Computed values

SevenNet-0 (machine-learned potential) run on Fe3In (P63/mmc) finished: atomic volume = 14.3 Å3/atom
r2SCAN-L run on LaPdNiP2 (I-4m2) finished: atomic volume = 16.7 Å3/atom
DFT-r2SCAN run on TiNbGaAl (Pmmm) finished: atomic volume = 16.0 Å3/atom
DFT-HSE06 run on Cr3Sn (Pm-3n) finished: atomic volume = 13.1 Å3/atom
DFT-HSE06 run on Al5PAsSb3 (R3m) finished: atomic volume = 26.1 Å3/atom
DFT-r2SCAN run on Ag5Au (P-62m) finished: atomic volume = 17.4 Å3/atom
DFT-r2SCAN run on CaPbTeO6 (P312) finished: atomic volume = 14.0 Å3/atom
r2SCAN+rVV10 run on TaNbZr2Se6Te2 (P3m1) finished: atomic volume = 25.0 Å3/atom